Simulation summary

Q: What does SevenNet-0 (machine-learned potential) give for MnRh2Ga [Fm-3m]?
A: The volume is 14.0 Å³/atom.

Task: estimate the MACE-MPA-0 (machine-learned potential) result for SiGe [P4̄m2, no. 115].
Answer: volume 21.7 Å³/atom